Computed values

V8NbHf3 in R3m
functional: r2SCAN meta-GGA
formation energy relative to the convex hull: 37 meV/atom
cohesive energy per atom: 5.22 eV per atom
DOS(E_F): 1.60 per eV per atom
unrenormalized Sommerfeld coefficient γ_0: 45.4 mJ/(mol K²)
density: 8.85 g cm⁻³
formation energy E_f calculated with spin–orbit coupling (SOC): 0.015 eV per atom

Pt4La2Si3Sb in P-4m2
functional: r2SCAN meta-GGA
formation energy relative to the convex hull: 83 meV/atom
cohesive energy per atom: 5.79 eV per atom
DOS(E_F): 0.52 per eV per atom
unrenormalized Sommerfeld coefficient γ_0: 12.2 mJ/(mol K²)
density: 10.79 g cm⁻³
formation energy E_f calculated with spin–orbit coupling (SOC): -1.057 eV per atom

ordered Nb2W0.5Mo2.5 in P4/mmm
functional: r2SCAN meta-GGA
formation energy relative to the convex hull: 9 meV/atom
cohesive energy per atom: 6.30 eV per atom
DOS(E_F): 0.55 per eV per atom
unrenormalized Sommerfeld coefficient γ_0: 6.50 mJ/(mol K²)
density: 10.42 g cm⁻³
formation energy E_f calculated with spin–orbit coupling (SOC): -0.113 eV per atom

Y5AsSe5 in C2/m
functional: r2SCAN+rVV10
formation energy relative to the convex hull: 0.0 meV/atom
cohesive energy per atom: 5.61 eV per atom
DOS(E_F): 0.28 per eV per atom
unrenormalized Sommerfeld coefficient γ_0: 7.3 mJ/(mol K²)
density: 5.37 g cm⁻³

Y4Ir2Ag in R-3m
functional: r2SCAN meta-GGA
formation energy relative to the convex hull: 18 meV/atom
cohesive energy per atom: 5.49 eV per atom
DOS(E_F): 0.64 per eV per atom
unrenormalized Sommerfeld coefficient γ_0: 10.50 mJ/(mol K²)
density: 8.61 g cm⁻³
formation energy E_f calculated with spin–orbit coupling (SOC): -0.686 eV per atom

Al3ZnFe2 in P4/mmm
functional: r2SCAN meta-GGA
formation energy relative to the convex hull: 81 meV/atom
cohesive energy per atom: 3.72 eV per atom
DOS(E_F): 0.38 per eV per atom
unrenormalized Sommerfeld coefficient γ_0: 5.40 mJ/(mol K²)
density: 5.58 g cm⁻³

Ruddlesden-Popper Fe2Sr3O7
functional: r2SCAN meta-GGA
formation energy relative to the convex hull: 0.0 meV/atom
cohesive energy per atom: 5.31 eV per atom
DOS(E_F): 0.12 per eV per atom
unrenormalized Sommerfeld coefficient γ_0: 3.4 mJ/(mol K²)
density: 5.49 g cm⁻³

In2Rh3Zr in Cmmm
functional: r2SCAN meta-GGA
formation energy relative to the convex hull: 26 meV/atom
cohesive energy per atom: 5.19 eV per atom
DOS(E_F): 0.50 per eV per atom
unrenormalized Sommerfeld coefficient γ_0: 7.08 mJ/(mol K²)
density: 10.35 g cm⁻³

Ga6Cu6Zr in Immm
functional: r2SCAN meta-GGA
formation energy relative to the convex hull: 0.0 meV/atom
cohesive energy per atom: 3.82 eV per atom
DOS(E_F): 0.22 per eV per atom
unrenormalized Sommerfeld coefficient γ_0: 6.8 mJ/(mol K²)
density: 8.19 g cm⁻³

SrHfPd2 in P4/mmm
functional: r2SCAN meta-GGA
formation energy relative to the convex hull: 38 meV/atom
cohesive energy per atom: 4.71 eV per atom
DOS(E_F): 0.54 per eV per atom
unrenormalized Sommerfeld coefficient γ_0: 5.12 mJ/(mol K²)
density: 9.17 g cm⁻³
formation energy E_f calculated with spin–orbit coupling (SOC): -0.622 eV per atom

GaZnEr in P63mc
functional: r2SCAN meta-GGA
formation energy relative to the convex hull: 0.0 meV/atom
DOS(E_F): 0.12 per eV per atom
unrenormalized Sommerfeld coefficient γ_0: 0.84 mJ/(mol K²)
density: 8.68 g cm⁻³

InAg4Sr5 in P4/mmm
functional: r2SCAN meta-GGA
formation energy relative to the convex hull: 53 meV/atom
cohesive energy per atom: 2.58 eV per atom
DOS(E_F): 0.70 per eV per atom
unrenormalized Sommerfeld coefficient γ_0: 16.5 mJ/(mol K²)
density: 5.38 g cm⁻³

VHf5Sb2 in I4/mcm
functional: r2SCAN meta-GGA
formation energy relative to the convex hull: 0.0 meV/atom
cohesive energy per atom: 5.63 eV per atom
DOS(E_F): 0.78 per eV per atom
unrenormalized Sommerfeld coefficient γ_0: 14.72 mJ/(mol K²)
density: 11.72 g cm⁻³
formation energy E_f calculated with spin–orbit coupling (SOC): -0.433 eV per atom

Ga2NiLa3 in Pnma
functional: r2SCAN meta-GGA
formation energy relative to the convex hull: 23 meV/atom
cohesive energy per atom: 4.23 eV per atom
DOS(E_F): 0.72 per eV per atom
unrenormalized Sommerfeld coefficient γ_0: 10.20 mJ/(mol K²)
density: 6.41 g cm⁻³

SnGaHf4C2 in P-6m2
functional: r2SCAN meta-GGA
formation energy relative to the convex hull: 17 meV/atom
cohesive energy per atom: 6.69 eV per atom
DOS(E_F): 0.26 per eV per atom
unrenormalized Sommerfeld coefficient γ_0: 4.88 mJ/(mol K²)
density: 11.48 g cm⁻³
formation energy E_f calculated with spin–orbit coupling (SOC): -0.846 eV per atom

Cu2MgLa in Pmmn
functional: r2SCAN meta-GGA
formation energy relative to the convex hull: 47 meV/atom
cohesive energy per atom: 3.49 eV per atom
DOS(E_F): 0.74 per eV per atom
unrenormalized Sommerfeld coefficient γ_0: 7.00 mJ/(mol K²)
density: 5.79 g cm⁻³